First-principles data

CuAl2Cl8 in P2_1/c, monoclinic / r2SCAN+rVV10 / rms displacement along one axis at 298 K (Cu) 0.176 Å / rms displacement along one axis at 298 K (Al) 0.158 Å / rms displacement along one axis at 298 K (Cl) 0.186 Å
Na2TiOS2 in P2_1/c, monoclinic / r2SCAN / rms displacement along one axis at 298 K (Na) 0.146 Å / rms displacement along one axis at 298 K (Ti) 0.099 Å / rms displacement along one axis at 298 K (O) 0.125 Å / rms displacement along one axis at 298 K (S) 0.121 Å
LaAu in Pnma / r2SCAN / rms displacement along one axis at 298 K (La) 0.106 Å / rms displacement along one axis at 298 K (Au) 0.112 Å
Er2B2O5Cl2 in Pbam, orthorhombic / r2SCAN / rms displacement along one axis at 298 K (Er) 0.088 Å / rms displacement along one axis at 298 K (B) 0.093 Å / rms displacement along one axis at 298 K (O) 0.110 Å / rms displacement along one axis at 298 K (Cl) 0.192 Å
AgCoS2 in R-3m, rhombohedral / r2SCAN / rms displacement along one axis at 298 K (Ag) 0.157 Å / rms displacement along one axis at 298 K (Co) 0.069 Å / rms displacement along one axis at 298 K (S) 0.077 Å
NaNi(SO4)F·2H2O in P21/m / r2SCAN+U / rms displacement along one axis at 298 K (Na) 0.149 Å / rms displacement along one axis at 298 K (Ni) 0.089 Å / rms displacement along one axis at 298 K (H) 0.173 Å / rms displacement along one axis at 298 K (S) 0.090 Å / rms displacement along one axis at 298 K (O) 0.122 Å / rms displacement along one axis at 298 K (F) 0.112 Å
half-Heusler LuNiBi / r2SCAN / rms displacement along one axis at 298 K (Lu) 0.074 Å / rms displacement along one axis at 298 K (Ni) 0.081 Å / rms displacement along one axis at 298 K (Bi) 0.071 Å
Yb2IrIn8 in P4/mmm, tetragonal / r2SCAN / rms displacement along one axis at 298 K (Yb) 0.088 Å / rms displacement along one axis at 298 K (Ir) 0.083 Å / rms displacement along one axis at 298 K (In) 0.100 Å